At the r2SCAN+rVV10 level, CuGa2Te4 (I-42m) shows a unit-cell volume of 402.1 Å³, a number of formula units Z of 2 and a volume per atom of 28.72 Å³. At the r2SCAN level, calcite LuBO3 (R-3c) shows a unit cell volume (hexagonal axes, Z = 6) of 340.5 Å³. According to PET-MAD-S 1.6 (machine-learned potential), Lu2Pt (Pnma) has a unit-cell volume (12 atoms) of 270.8 Å³ and a volume per atom of 22.57 Å³. At the PBEsol level, Rb2PuCl6 (P-3m1, #164) shows a unit cell volume of 266.6 Å³ and a number of formula units Z of 1. At the LDA level, MgPbO2 (P4mm, #99) shows a unit-cell volume of 193.8 Å³ and a number of atoms in the cell of 12. At the HISS level, chalcopyrite ZnSnSb2 shows a conventional cell volume of 497.8 Å³ and a number of formula units Z of 4. According to MACE-MPA-0 (machine-learned potential), Pd2CuSn (I4/mmm, #139) has a unit cell volume (8 atoms) of 125.3 Å³ and a volume per atom of 15.66 Å³. According to r2SCAN, Cr5Se8 (C2/m, #12) has a cell volume V (Z = 2) of 596.7 Å³. At the SevenNet-0 (machine-learned potential) level, LuNi5 (P6/mmm) shows a unit-cell volume of 79.14 Å³ and a number of formula units Z of 1. According to SevenNet-l3i5 (machine-learned potential), TaV3N4 (Cmm2, #35) has a unit cell volume (16 atoms) of 148.4 Å³ and a volume per atom of 9.278 Å³. According to MACE-MPA-0 (machine-learned potential), RbLuTe2 (P6_3/mmc, #194) has a conventional cell volume of 294.7 Å³ and a number of atoms in the cell of 8. At the r2SCAN level, FeCoPt6Cu8 (P-1, #2) shows a volume of the unit cell of 211.5 Å³ and a number of formula units Z of 1.